First-principles data

Crystal	Symmetry	Functional	Result
lithium thorium oxide Li8ThO6	R-3, No. 148	r2SCAN	unit-cell volume (hexagonal axes) 457.2 Å³; number of atoms in the cell 45
WTiSSe3	P3m1, No. 156	PBE+D3(BJ)	unit cell volume (Z = 1) 118.3 Å³
Ti4Ni4SiGe3	Pm, No. 6	PBE	unit cell volume 166.1 Å³; number of formula units Z 1
intermetallic SrRuSn3	I4mm, No. 107	PBEsol	volume of the conventional unit cell 252.9 Å³; number of atoms in the cell 10; volume per atom 25.29 Å³